DFT-r2SCAN run on KNa2Cu2AgP2 [C2/m], temperature: 700, phases: crystal finished: AIMD crystal volume at 700 K = 21.91 Å^3/atom